Simulation summary

crystal  space group  case  method  remark  result
zircon-type lutetium orthovanadate  I4_1/amd  interstitial O  r2SCAN with HSE06 band edges  -  PL FWHM (300 K, hole capture, initial charge -2) 0.67 eV
strontium gallium niobium oxide (Sr2GaNbO6)  I4/m  Nb-site Fe  r2SCAN with HSE06 band edges  further charges may be stable  FWHM at 300 K of the luminescence from electron capture by a centre of charge -1 0.72 eV
TaI2Cl3  P-1  interstitial Cl  r2SCAN+rVV10 with HSE06 band edges  -  PL FWHM (300 K, hole capture, initial charge -1) 0.31 eV
MgSeO4  Cmcm  interstitial H  r2SCAN with HSE06 band edges  -  PL FWHM (300 K, hole capture, initial charge 0) 0.93 eV
silicon dicarbodiimide  Pn-3m  vacant N site  r2SCAN with HSE06 band edges  The perfect crystal gains by a distortion that a defect or a carrier set off in another calculation, so it is probably unstable at 0 K, and these numbers are for the undistorted form; From another starting structure this defect rearranged the whole cell, so a lower form exists, its energies are upper limits, and its levels may be wrong  PL FWHM (300 K, hole capture, initial charge 0) 1.01 eV
Lu6Ge4O17  P2/c  Sb on Ge's site, site 4g at 0.28 0.08 0.23  r2SCAN with HSE06 band edges  further charges may be stable  PL FWHM (300 K, hole capture, initial charge -1) 0.79 eV
LaV3O9  P21/m  N on O's site, site 4f at 0.39 0.59 0.56  r2SCAN with HSE06 band edges  further charges may be stable  FWHM at 300 K of the luminescence from electron capture by a centre of charge 0 0.59 eV
silver cadmium indium sulfide (AgCd2InS4)  I-42m  S-site N  r2SCAN+rVV10 with HSE06 band edges  -  FWHM at 300 K of the luminescence from electron capture by a centre of charge 0 0.26 eV